formula & space group & functional & result \\
\hline
TlF & Pbcm & r2SCAN+rVV10 & mean phonon frequency (Tl) 59 cm-1; mean phonon frequency (F) 182 cm-1 \\
bismuth nickel oxide & P$\bar{1}$, #2 & r2SCAN+U & mean phonon frequency (Bi) 123 cm-1; mean phonon frequency (Ni) 222 cm-1; mean phonon frequency (O) 395 cm-1 \\
LiHgPS$_{4}$ & I$\bar{4}$, #82 & r²SCAN & mean phonon frequency (Li) 319 cm-1; mean phonon frequency (Hg) 53 cm-1; mean phonon frequency (P) 403 cm-1; mean phonon frequency (S) 241 cm-1 \\
Mg$_{6}$Ni$_{16}$Si$_{7}$ (magnesium nickel silicide) & Fm$\bar{3}$m, #225 & r²SCAN & mean phonon frequency (Mg) 250 cm-1; mean phonon frequency (Ni) 199 cm-1; mean phonon frequency (Si) 318 cm-1 \\
NaSbO3 & Fd-3m & r²SCAN & mean phonon frequency (Na) 148 cm-1; mean phonon frequency (Sb) 248 cm-1; mean phonon frequency (O) 455 cm-1 \\
Ca2RhSbO6 & P21/c & r²SCAN & mean phonon frequency (Ca) 224 cm-1; mean phonon frequency (Rh) 242 cm-1; mean phonon frequency (Sb) 241 cm-1; mean phonon frequency (O) 432 cm-1 \\
Hf$_{2}$N$_{2}$S & Immm, #71 & r²SCAN & mean phonon frequency (Hf) 151 cm-1; mean phonon frequency (N) 559 cm-1; mean phonon frequency (S) 224 cm-1 \\
Mn$_{2}$CrVSe$_{6}$ (manganese chromium vanadium selenide) & R3, #146 & r²SCAN & mean phonon frequency (Mn) 173 cm-1; mean phonon frequency (Cr) 200 cm-1; mean phonon frequency (V) 181 cm-1; mean phonon frequency (Se) 139 cm-1 \\
silver(I) dicyanamide & P3$_{1}$21, #152 & r2SCAN+rVV10 & mean phonon frequency (Ag) 87 cm-1; mean phonon frequency (C) 843 cm-1; mean phonon frequency (N) 587 cm-1 \\
KPrSiSe$_{4}$ & P2$_{1}$, #4 & r2SCAN+rVV10 & mean phonon frequency (K) 95 cm-1; mean phonon frequency (Pr) 104 cm-1; mean phonon frequency (Si) 375 cm-1; mean phonon frequency (Se) 135 cm-1 \\
Ni3Ti-type HfPt$_{3}$ & - & r²SCAN & mean phonon frequency (Hf) 123 cm-1; mean phonon frequency (Pt) 121 cm-1 \\
Ba$_{2}$GeS$_{3}$F$_{2}$ & Pnma, #62 & r²SCAN & mean phonon frequency (Ba) 99 cm-1; mean phonon frequency (Ge) 206 cm-1; mean phonon frequency (S) 229 cm-1; mean phonon frequency (F) 220 cm-1 \\